Simulation summary

Q: What does DFT (r2SCAN) give for ScTiCu3 (space group I4mm)?
A: The root-mean-square Fermi velocity is 3.41 10⁵ m/s, the plasma frequency along a is 3.70 eV, the plasma frequency along b is 3.70 eV and the plasma frequency along c is 3.30 eV.

Q: What does DFT (r2SCAN) give for AlGe2 (space group Pmma)?
A: The root-mean-square Fermi velocity is 9.07 10⁵ m/s, the plasma frequency along a is 4.77 eV, the plasma frequency along b is 4.85 eV and the plasma frequency along c is 1.50 eV.

Q: What does DFT (r2SCAN) give for SrZn2Sb2 (space group I4/mmm)?
A: The root-mean-square Fermi velocity is 3.54 10⁵ m/s, the plasma frequency along a is 0.63 eV, the plasma frequency along b is 0.63 eV and the plasma frequency along c is 0.60 eV.

Task: estimate the DFT (r2SCAN) result for Cu3Sn (space group I4/mmm).
Answer: root-mean-square Fermi velocity 11.14 10⁵ m/s, plasma frequency along a 7.70 eV, plasma frequency along b 7.70 eV and plasma frequency along c 7.46 eV

Task: estimate the DFT (r2SCAN) result for ThFeAl4 (space group Cmcm).
Answer: root-mean-square Fermi velocity 3.60 10⁵ m/s, plasma frequency along a 3.74 eV, plasma frequency along b 1.78 eV and plasma frequency along c 3.35 eV

Q: What does DFT (r2SCAN) give for Ca2Ta2O6F (space group Fd-3m)?
A: The root-mean-square Fermi velocity is 1.01 10⁵ m/s.